Calculated properties

V3CrMn2 [P4/mmm] / DFT (r2SCAN) / mean Bader charge (V) 0.57 e / mean Bader charge (Cr) -0.40 e / mean Bader charge (Mn) -0.66 e
TlMnBr₂Cl [P4/mmm, tetragonal] / r2SCAN+U+rVV10 / mean Bader charge (Tl) 0.77 e / mean Bader charge (Mn) 1.40 e / mean Bader charge (Br) -0.71 e / mean Bader charge (Cl) -0.76 e